Calculated properties

| Formula | Space group | Functional | Result |
|---|---|---|---|
| Ba₂BiNbO₆ | #12 | r²SCAN | electron Frohlich coupling 1.99; electron polaron binding 141 meV; electron polaron mass 0.85 m_e; mean longitudinal polar phonon 69 meV |
| ordered In₀.₃₇₅Ga₀.₅Al₀.₁₂₅Sb | #6 | HSE06 | computed band gap 0.2 eV |